Computed values

forsterite (Mg2SiO4) (space group Pnma) by DFT (r2SCAN) → magnetic moment 0.00 μB/formula unit